DFT results

Ag5MgP [P4/mmm] by r²SCAN -> density of electronic states g(E) within roughly 0.2 eV on either side of the Fermi level 0.310 states/eV per atom
linzhiite (FeSi2), (001) surface, 5.1 Å film by GGA-PBEsol -> density of electronic states g(E) within roughly 0.2 eV on either side of the Fermi level 0.566 states/eV per atom
NiIn2 [Fddd], (100) surface, 7.9 Å film by AM05 -> density of electronic states g(E) within roughly 0.2 eV on either side of the Fermi level 0.518 states/eV per atom
Pd3Ca2(110) slab [Cmce], 7.0 Å film by r²SCAN+rVV10 -> density of electronic states g(E) within roughly 0.2 eV on either side of the Fermi level 0.387 states/eV per atom
Al4AuPdY2(010) slab [Amm2], 6.5 Å film by r²SCAN+rVV10 -> density of electronic states g(E) within roughly 0.2 eV on either side of the Fermi level 0.648 states/eV per atom
Sc5AsSe4(100) slab [Immm], 3.8 Å film by rev-vdW-DF2 -> density of electronic states g(E) within roughly 0.2 eV on either side of the Fermi level 0.952 states/eV per atom
AgPdSrBa [Amm2], +2% biaxial strain in the (001) plane, other dimensions held by r²SCAN -> density of electronic states g(E) within roughly 0.2 eV on either side of the Fermi level 0.506 states/eV per atom, average Fermi velocity 4.978 10⁵ m/s, energy relative to the unstrained structure 5.511 meV per atom, average in-plane stress (σxx + σyy)/2 (tensile > 0) 1.345 GPa
ZrTi5Ga2O2 [Amm2] by r²SCAN -> density of electronic states g(E) within roughly 0.2 eV on either side of the Fermi level 0.604 states/eV per atom
CdZn2BiSb [P-3m1], -0.5% biaxial strain in the (0001) plane by GGA-PBEsol -> density of electronic states g(E) within roughly 0.2 eV on either side of the Fermi level 0.342 states/eV per atom, energy relative to the unstrained structure 0.454 meV per atom, average in-plane stress (σxx + σyy)/2 (tensile > 0) -0.478 GPa
RuB2 [Pmmn], +1.5% shear strain between [001] and [100] by MS2 -> density of electronic states g(E) within roughly 0.2 eV on either side of the Fermi level 0.183 states/eV per atom
ZrS [P4/nmm], -1% uniaxial strain along [100] by LAK -> density of electronic states g(E) within roughly 0.2 eV on either side of the Fermi level 0.633 states/eV per atom, average Fermi velocity 4.672 10⁵ m/s
Zn2Cu3Y [Cmmm] by r²SCAN -> density of electronic states g(E) within roughly 0.2 eV on either side of the Fermi level 0.531 states/eV per atom, polarization-averaged intraband plasma energy 5.919 eV, direction-averaged resistivity scaling figure of merit (ρ0λ) 9.555 10⁻¹⁶ Ω m²
AlGa2Ni4Gd [R-3m] by GGA-PBEsol -> density of electronic states g(E) within roughly 0.2 eV on either side of the Fermi level 0.551 states/eV per atom, spin polarization around the Fermi energy -5.75 %, maximum atom-resolved spin moment 6.997 Bohr magnetons
Si4C3Ge [Pmm2], +2% biaxial strain in the (001) plane by r²SCAN+SOC -> density of electronic states g(E) within roughly 0.2 eV on either side of the Fermi level 0.089 states/eV per atom, average in-plane stress (σxx + σyy)/2 (tensile > 0) 5.192 GPa
L12 Pd3Fe, -0.8% uniaxial strain along [110] by DFT-LDA -> density of electronic states g(E) within roughly 0.2 eV on either side of the Fermi level 1.042 states/eV per atom, average Fermi velocity 2.533 10⁵ m/s, spin polarization around the Fermi energy -55.13 %, maximum atom-resolved spin moment 3.216 Bohr magnetons, energy relative to the unstrained structure 0.719 meV per atom, σ_uniaxial (tensile > 0) -2.074 GPa [experimental value: unstrained Pd3Fe (Cu3Au (L1_2) type, ordered, Pm-3m): ordered moment 3 μB (for Fe, extrapolated to 0 K, neutron diffraction and magnetization)]
InBi [P4/nmm], +1.5% shear strain between [100] and [001] by HSE -> density of electronic states g(E) within roughly 0.2 eV on either side of the Fermi level 0.211 states/eV per atom, average Fermi velocity 7.215 10⁵ m/s, energy relative to the unstrained structure 0.631 meV per atom, shear stress component 0.436 GPa
MnB4 [Immm] by SCAN -> density of electronic states g(E) within roughly 0.2 eV on either side of the Fermi level 0.099 states/eV per atom, spin polarization around the Fermi energy -20.66 %, maximum atom-resolved spin moment 0.688 Bohr magnetons
Al2ZnNiBa [I4mm] by HISS -> density of electronic states g(E) within roughly 0.2 eV on either side of the Fermi level 0.514 states/eV per atom
Sn6AgCu2 [C2/m] by r²SCAN -> density of electronic states g(E) within roughly 0.2 eV on either side of the Fermi level 0.371 states/eV per atom
hcp Au [P63/mmc], -0.5% uniaxial strain along [11-20] by r²SCAN+D3(BJ) -> density of electronic states g(E) within roughly 0.2 eV on either side of the Fermi level 0.276 states/eV per atom, average Fermi velocity 14.01 10⁵ m/s
Cr6YGe6(10-11) slab [P6/mmm], 3.9 Å film by HSE -> density of electronic states g(E) within roughly 0.2 eV on either side of the Fermi level 0.274 states/eV per atom
NiNd2O4 [I4/mmm] by HSE (remark: doubtful: the run may have ended in a false, metastable or unconverged electronic or spin state) -> density of electronic states g(E) within roughly 0.2 eV on either side of the Fermi level 0.696 states/eV per atom, spin polarization around the Fermi energy 100 %
Ta3Ir2NiZnAl2 [Amm2] by GGA-PBEsol -> density of electronic states g(E) within roughly 0.2 eV on either side of the Fermi level 0.347 states/eV per atom, polycrystalline shear modulus in the Voigt-Reuss-Hill approximation 104.7 GPa, polycrystalline Young's modulus (Hill) 271.6 GPa, Voigt-Reuss-Hill Poisson ratio ν_VRH 0.297, polycrystalline longitudinal elastic wave velocity vl 5.143 km/s, speed of sound (shear waves, polycrystal) 2.761 km/s
AlZn3La [I4mm], -1.6% uniaxial strain along [110] by GGA-PBEsol -> density of electronic states g(E) within roughly 0.2 eV on either side of the Fermi level 0.445 states/eV per atom, energy relative to the unstrained structure 1.780 meV per atom, σ_uniaxial (tensile > 0) -1.727 GPa
Zn5Ag [Cmmm] by HSE12s -> density of electronic states g(E) within roughly 0.2 eV on either side of the Fermi level 0.281 states/eV per atom, structural energy difference relative to the P-62m form 50.38 meV per atom
SbTeO [I4/mmm] by r²SCAN -> density of electronic states g(E) within roughly 0.2 eV on either side of the Fermi level 0.151 states/eV per atom
ordered Hf0.5Ti0.5B2 [Immm] by DFT-LDA -> density of electronic states g(E) within roughly 0.2 eV on either side of the Fermi level 0.130 states/eV per atom
Ag2AuPt [R3m] by r²SCAN -> density of electronic states g(E) within roughly 0.2 eV on either side of the Fermi level 0.333 states/eV per atom, average Fermi velocity 9.872 10⁵ m/s
rhombohedral Hg by r²SCAN (remark: doubtful: it relaxed to a cell whose proportions differ from the given one's by over 8%) -> density of electronic states g(E) within roughly 0.2 eV on either side of the Fermi level 0.287 states/eV per atom, average Fermi velocity 11.97 10⁵ m/s
ε1-Cu3Ge, +1% uniaxial strain along [100] by r²SCAN -> density of electronic states g(E) within roughly 0.2 eV on either side of the Fermi level 0.261 states/eV per atom, energy relative to the unstrained structure 0.526 meV per atom, σ_uniaxial (tensile > 0) 1.508 GPa
Ru7Co [Fm-3m] by WC -> density of electronic states g(E) within roughly 0.2 eV on either side of the Fermi level 1.007 states/eV per atom
CaGe2P2 [R-3m] by BLYP -> density of electronic states g(E) within roughly 0.2 eV on either side of the Fermi level 0.060 states/eV per atom